{"formula": "Sc2Si4O11", "sg": "P-1", "case": "-1.6% uniaxial strain along [100]", "xc": "r²SCAN+D3(BJ)", "longest Sc–neighbour distance in the first coordination sphere [angstrom]": 2.083, "mean transverse normal strain [%]": 0.463}